With r²SCAN, we obtain for Ba3Ag8Zn3 (Immm) an energy above hull of 65 meV/atom, a cohesive energy of 2.57 eV/atom, a states at Fermi level of 0.38 per eV per atom, an unenhanced Sommerfeld coefficient of 12.7 mJ/(mol K²) and a density of 7.34 g/cm³.

Calculations on Sc6IrP2 (P-62m) with r²SCAN yield an energy above hull of 72 meV/atom, a cohesive energy of 5.26 eV/atom, a states at Fermi level of 0.51 per eV per atom, an unenhanced Sommerfeld coefficient of 10.89 mJ/(mol K²), a density of 4.99 g/cm³ and a formation energy with spin-orbit coupling of -1.030 eV/atom.